DFT results

crystal	space group	theory	remark	result
MoNiGa	I4mm	HSE06 hybrid DFT	-	cell volume V (6 atoms) 78.81 Å³; volume per atom 13.14 Å³
Be3ZnTeS3	R3m	B1WC	-	unit-cell volume (hexagonal axes, Z = 3) 412.7 Å³; volume per atom 17.20 Å³
CsLiTeBr4Cl2	C2	HSE06 hybrid DFT	-	cell volume V 677.1 Å³; number of formula units Z 2
TiIrMgAl	F-43m	DFT (PBEsol)	-	unit-cell volume (16 atoms) 237.6 Å³
L12 Fe3Ge	-	PW91	-	unit cell volume (4 atoms) 48.49 Å³
Hf2Ni2Al	P4/mbm	r2SCAN meta-GGA	-	volume of the conventional unit cell (10 atoms) 158.0 Å³
Ir2Pt	Immm	HSE06 hybrid DFT	-	unit-cell volume 86.07 Å³; number of formula units Z 2
PbLu15Ti16O56	Cm	r2SCAN meta-GGA	-	conventional cell volume (352 atoms) 4069 Å³; volume per atom 11.56 Å³
BSb	F-43m	MACE-MPA-0+D3(BJ) (machine-learned potential)	-	cell volume 146.1 Å³; number of atoms in the cell 8
Al2IBr	C2/m	rev-vdW-DF2	-	cell volume 574.2 Å³; number of formula units Z 4
TiMo	Imma	MACE-MPA-0 (machine-learned potential)	-	unit-cell volume 127.8 Å³; number of atoms in the cell 8
SrGe7N10	Pc	r2SCAN meta-GGA	-	volume of the unit cell 501.5 Å³; number of atoms in the cell 36
cubic TaN	-	DFT-LDA	-	conventional cell volume (Z = 4) 81.88 Å³
ordered Mg0.25Cd0.75Te	P-43m	r2SCAN meta-GGA	-	volume of the unit cell (8 atoms) 278.8 Å³
BaCuPuS3	Cmcm	r2SCAN meta-GGA	-	unit cell volume (Z = 4) 576.2 Å³
Cu3Mn	R-3m	PET-OMat-S (machine-learned potential)	not the ground state	cell volume V (hexagonal axes, 12 atoms) 142.2 Å³